DFT results

compound & symmetry & case & method & result \\
\hline
CaAgBi & P6$_{3}$mc & - & r2SCAN+rVV10 & avg. Bader charge (Ca) 1.40 e; avg. Bader charge (Ag) -0.45 e; avg. Bader charge (Bi) -0.95 e \\
K$_{2}$FeRuO$_{6}$ & R3m & uniaxial strain ∥ [0001]: -1.5% & DFT-r2SCAN & average volume per atom 13.4 Å³/atom \\
RaPtAsO$_{6}$ & P312 & - & DFT-HSE06 & max abs(m) in Pt atomic spheres 0.33 μB; max abs(m) in O atomic spheres 0.19 μB \\
Sc3Mn2Si3 & Cmcm & - & DFT-r2SCAN & largest atomic magnetic moment 3.13 μB; volume magnetization μ$_{0M}$ 0.00 T; absolute value of the spin polarization at E$_{F}$ 0.00 %; E(lowest non-FM order) − E(FM) -59 meV per magnetic atom \\